Simulation summary

formula & space group & system & functional & result \\
\hline
Y3CuAl5 & P-62m & (10-10) surface, 18.1 Å film & r2SCAN+D3(BJ)-ATM & density of states within about 0.2 eV of the Fermi level 0.387 states/eV per atom \\
inverse spinel magnesium gallate & Imma, no. 74 & hole transport & r2SCAN with spin–orbit coupling & highest power factor over relaxation time (300 K) 17 ×10¹⁰ W/(m K² s); highest power factor over relaxation time (600 K) 41 ×10¹⁰ W/(m K² s); highest power factor over relaxation time (900 K) 55 ×10¹⁰ W/(m K² s) \\